DFT results

[DFT (r2SCAN)] Y5La4Ca (C2/m): cohesive energy Ec = 3.79 eV per atom, mass per unit volume = 4.80 g cm⁻³
[DFT (r2SCAN)] CuBSe2 (Pna2_1): hole effective mass along the a axis = 0.25 m0, hole effective mass along b = 1.2 m0, hole effective mass along [001] = 1.3 m0
[DFT (r2SCAN)] Ni6Pt5Ge (Immm): N(EF) = 1.11 per eV per atom
[DFT (PBEsol)] Al3CuNi, (11-20)-oriented film, ≈8 Å thick, Al → Mg substitution at the outermost Al sites: N(E) within ~0.2 eV of EF = 0.459 states/eV per atom
[SG4] Ge6Si5C (Pm), substitutional bismuth on the germanium site (site 2 of 6), 1 in every 12 substituted: N(E) within ~0.4 eV of EF = 0.145 states/eV per atom
[DFT (r2SCAN)] GaTi4SbN2 (P-6m2), 121Sb Mössbauer spectrum: Sb IS vs. InSb = 0.26 mm/s, electric quadrupole interaction parameter eQV_zz for antimony = 9.21 mm/s, EFG tensor eigenvalue Vzz for Sb = -21.0 ×10²¹ V/m², (Vxx − Vyy)/Vzz at the Sb site = 0.00
[r2SCAN + SOC] SiAs2Te4 (R-3m) (remark: The undoped crystal's own electrons and holes change the coefficient by 10 μV/K or more up to 10²⁰ per cm³ at 300 K, up to 10²⁰ at 600 K and up to 10²¹ at 900 K, and the second set's often at heavier doping and lower temperature too. Those values, of which some even have their sign reversed, hang on the overlap, and on giving electrons and holes the same relaxation time. r2SCAN can close a real gap. HSE06 gives these bands a gap of 0.02 eV): electrical conductivity per relaxation time σ/τ of the undoped material at 300 K = 12 ×10¹⁸ per Ω m s, electrical conductivity per relaxation time σ/τ of the undoped material at 600 K = 24 ×10¹⁸ per Ω m s
[DFT (r2SCAN)] AuBaO2 (C2/m), T/K = 300: lattice contribution to the thermal conductivity along a within one grain of size 100 nm = 4.1 W m⁻¹ K⁻¹, grain-interior phonon thermal conductivity parallel to b at 100 nm grain size = 1.9 W m⁻¹ K⁻¹, c-axis κph within one 100 nm crystallite = 2.0 W m⁻¹ K⁻¹
[hybrid DFT (HSE06)] MoZnTeO6 (P2_12_12), (013) facet, top layer a half-occupied layer of O, then a half-occupied layer of Te, O (out of ZnO2), a half-occupied layer of O, Mo, O, O, a half-occupied layer of O, ZnO (out of ZnO2), a half-occupied layer of Te, ZnO2, a half-occupied layer of O and Mo, from the bulk band edges: E_vac − E_CBM = 3.47 eV
[DFT (r2SCAN)] NiPt2Al4 (R-3m): formation energy from the elements = -0.95 eV per atom
[hybrid DFT (HSE06)] C12H13F3N2O5 (P1): computed band gap Eg = 3.23 eV
[DFT (r2SCAN)] IrKCl2F4 (P4_2/mcm): formation energy from the elements = -1.73 eV per atom